Calculated properties

Compound  Space group  Theory  Result
Ni1 Rh3 Y2  R-3m  DFT (r2SCAN)  modulus of rigidity (G) 57.3 GPa; Young's modulus E 153 GPa; Poisson's coefficient ν 0.34; theoretical density 8.92 g/cm³; inverse volume compressibility 157 GPa; elastic anisotropy (universal index) 0.36
P1 S4 Zr3  P6_3/mmc  DFT (r2SCAN)  modulus of rigidity (G) 21 GPa; Young's modulus E 51 GPa
Ba1 Cu2 Si2  Cmcm  DFT (r2SCAN)  modulus of rigidity (G) 23.6 GPa; Young's modulus E 62.4 GPa; Poisson's coefficient ν 0.32; theoretical density 5.13 g/cm³; inverse volume compressibility 57.2 GPa; elastic anisotropy (universal index) 2.3
Ba7 Ca1 Ir2 O12  R32  DFT (r2SCAN)  modulus of rigidity (G) 42.6 GPa; Young's modulus E 111 GPa; Poisson's coefficient ν 0.31; theoretical density 7.07 g/cm³; inverse volume compressibility 95.7 GPa; elastic anisotropy (universal index) 0.19
F8 Hf1 Pd2  C2/m  DFT (r2SCAN)  modulus of rigidity (G) 19.8 GPa; Young's modulus E 52.6 GPa; Poisson's coefficient ν 0.33; theoretical density 5.87 g/cm³; inverse volume compressibility 32.0 GPa; elastic anisotropy (universal index) 9.9
C1 Hf6 N2  P-31m  DFT (r2SCAN)  modulus of rigidity (G) 46 GPa; Young's modulus E 127 GPa
Rh3 Sr2 Zn1  R-3m  r2SCAN+rVV10  modulus of rigidity (G) 39 GPa; Young's modulus E 104 GPa
As2 P3 Sc6 Te1  C2/m  DFT (r2SCAN)  modulus of rigidity (G) 64.0 GPa; Young's modulus E 156 GPa; Poisson's coefficient ν 0.22; theoretical density 4.35 g/cm³; inverse volume compressibility 92.9 GPa; elastic anisotropy (universal index) 0.32
LaRh6Ge4  P-6m2  DFT (r2SCAN)  modulus of rigidity (G) 82.4 GPa; Young's modulus E 216 GPa; Poisson's coefficient ν 0.31; theoretical density 10 g/cm³; inverse volume compressibility 190 GPa; elastic anisotropy (universal index) 0.09
Pd1 Sc3 Zn2  P-3m1  DFT (r2SCAN)  modulus of rigidity (G) 44.0 GPa; Young's modulus E 114 GPa; Poisson's coefficient ν 0.30; theoretical density 5.64 g/cm³; inverse volume compressibility 93.8 GPa; elastic anisotropy (universal index) 0.78
Fe2VS3  P21/m  r2SCAN+rVV10  modulus of rigidity (G) 22.9 GPa; Young's modulus E 56.8 GPa; Poisson's coefficient ν 0.24; theoretical density 4.04 g/cm³; inverse volume compressibility 28.0 GPa; elastic anisotropy (universal index) 5.0
Bi2Ga2Cr2O9  Pbam  r2SCAN+U  modulus of rigidity (G) 57.0 GPa; Young's modulus E 145 GPa; Poisson's coefficient ν 0.27; theoretical density 6.83 g/cm³; inverse volume compressibility 105 GPa; elastic anisotropy (universal index) 0.51
Pd1 Zn5 Zr6  Immm  DFT (r2SCAN)  modulus of rigidity (G) 37.0 GPa; Young's modulus E 100 GPa; Poisson's coefficient ν 0.36; theoretical density 7.35 g/cm³; inverse volume compressibility 117 GPa; elastic anisotropy (universal index) 1.6
WOF6  Cm  r2SCAN+U+rVV10  modulus of rigidity (G) 6 GPa; Young's modulus E 14 GPa
AgSbTe  C2/m  r2SCAN+rVV10  modulus of rigidity (G) 16.5 GPa; Young's modulus E 43.1 GPa; Poisson's coefficient ν 0.30; theoretical density 7.10 g/cm³; inverse volume compressibility 33.5 GPa; elastic anisotropy (universal index) 3.6
Ag1 Ir2 Sc4  R-3m  DFT (r2SCAN)  modulus of rigidity (G) 41.1 GPa; Young's modulus E 111 GPa; Poisson's coefficient ν 0.35; theoretical density 8.24 g/cm³; inverse volume compressibility 120 GPa; elastic anisotropy (universal index) 0.50